First-principles data

With DFT-PBEsol, we obtain for CaIn2SiGe (space group C2/m) a unit-cell volume of 480.5 Å³, a number of formula units Z of 4 and a volume per atom of 24.02 Å³. With DFT-PBEsol, we obtain for Pb2Cd3S3Te2 (space group R3m) a unit-cell volume (hexagonal axes) of 948.5 Å³ and a number of formula units Z of 3. With DFT-PBEsol, we obtain for Cs2RbRhCl6 (space group Fm-3m) a unit-cell volume of 1225 Å³ and a number of formula units Z of 4. Calculations on Mn2HgC (space group R-3m) with PET-OMat-S (machine-learned potential) yield a volume of the unit cell (hexagonal axes) of 153.1 Å³ and a number of atoms in the cell of 12.